Simulation summary

| Formula | Space group | Functional | Result |
|---|---|---|---|
| Mg<sub>3</sub>CdHg<sub>2</sub>S<sub>6</sub> | C2/m | DFT-PBEsol | unit cell volume 572.6 Å³; number of atoms in the cell 24; volume per atom 23.86 Å³ |
| TcPd2PtO6 | Cmmm | DFT-PBEsol | cell volume V (Z = 2) 221.4 Å³ |
| AlB<sub>7</sub>N<sub>8</sub> | Imm2 | PBE+D3(BJ) | cell volume V (Z = 2) 303.0 Å³ |
| Au<sub>2</sub>MnAl | Fm-3m | DFT-r2SCAN | unit cell volume (Z = 4) 257.9 Å³ |
| SiTe | Cmc21 | r2SCAN+rVV10 | unit cell volume 229.8 Å³; number of atoms in the cell 8 |
| BaRhAg2 | R3m | PET-MAD-S 1.6 (machine-learned potential) | volume of the conventional unit cell (hexagonal axes) 304.6 Å³; number of atoms in the cell 12; volume per atom 25.38 Å³ |
| GeSiC | Ima2 | DFT-HSE06 | unit-cell volume 161.7 Å³; number of formula units Z 4 |
| Sc4InN5 | I4/mmm | DFT-PBE | unit cell volume 237.2 Å³; number of formula units Z 2 |
| NbNi<sub>2</sub>Zn | P6<sub>3</sub>/mmc | DFT-r2SCAN | unit cell volume 106.2 Å³; number of atoms in the cell 8 |
| OsCrSb<sub>3</sub>As | Pm | DFT-PBEsol | cell volume V (Z = 1) 121.0 Å³ |
| antimony telluride | R-3m | PBEsol+D3(BJ) | volume of the unit cell (hexagonal axes) 446.8 Å³; number of atoms in the cell 15 |
| SiH3(OH) | Cc | r2SCAN+D4 | cell volume V (24 atoms) 264.2 Å³ |
| Nd<sub>10</sub>S<sub>19</sub> | P4<sub>2</sub>/n | DFT-r2SCAN | unit cell volume 1304 Å³; number of formula units Z 2 |
| YSc2Ge4 | Immm | DFT-r2SCAN | volume of the unit cell (Z = 2) 279.5 Å³ |
| CmPt2 | Fd-3m | DFT-r2SCAN | cell volume V (24 atoms) 457.4 Å³ |
| Ca<sub>4</sub>Te<sub>3</sub>S | R3m | r2SCAN+rVV10 | unit cell volume (hexagonal axes, 24 atoms) 959.8 Å³ |
| tetragonal hafnium niobium oxide HfNbO₄ | I4̄m2, #119 | DFT-PBEsol | unit-cell volume (Z = 2) 160.9 Å³ |
| gamma-Si3N4 | Fd-3m | revPBE | unit cell volume 478.2 Å³; number of atoms in the cell 56 |
| simple cubic tin | - | DFT-PBE | volume of the conventional unit cell (1 atom) 29.47 Å³ |
| Sb2Se2Te | R-3m | MACE-MPA-0+D3(BJ) (machine-learned potential) | cell volume (hexagonal axes, 15 atoms) 418.1 Å³ |
| sodium aurate | Cmcm | DFT-r2SCAN | conventional cell volume 234.7 Å³; number of formula units Z 4 |
| MgCd<sub>2</sub>S<sub>3</sub> | Pmn2<sub>1</sub> | DFT (LDA) | volume of the unit cell 281.9 Å³; number of atoms in the cell 12 |
| ZrSiO4 | I41/amd | r2SCAN+D4 | unit cell volume 261.4 Å³; number of atoms in the cell 24 |
| Sc2C | P-3m1 | DFT (LDA) | unit-cell volume 51.04 Å³; number of atoms in the cell 3 |
| ScCrTe<sub>3</sub> | Fddd | DFT-r2SCAN | cell volume V 2281 Å³; number of formula units Z 16 |
| HfVO<sub>4</sub> | Cmmm | DFT-PBEsol | unit cell volume (12 atoms) 132.5 Å³ |
| calcium triphosphide | C2/m | DFT-r2SCAN | unit-cell volume 328.5 Å³; number of atoms in the cell 16; volume per atom 20.53 Å³ |
| B<sub>4</sub>AsN<sub>3</sub> | P-43m | DFT-PBEsol | volume of the conventional unit cell 61.51 Å³; number of formula units Z 1 |
| Mg<sub>5</sub>Cd<sub>2</sub>Fe<sub>2</sub>S<sub>10</sub> | P-3m1 | r2SCAN+rVV10 | cell volume 361.2 Å³; number of atoms in the cell 19 |
| strontium hafnate | C2/m | DFT-PBEsol | volume of the conventional unit cell 297.7 Å³; number of atoms in the cell 20 |
| Li<sub>2</sub>Mg<sub>2</sub>CO | R3m | DFT-PBE | unit cell volume (hexagonal axes) 215.0 Å³; number of formula units Z 3; volume per atom 11.94 Å³ |
| ZrSiC<sub>2</sub> | P6<sub>3</sub>mc | DFT-PBE | cell volume 107.8 Å³; number of atoms in the cell 8 |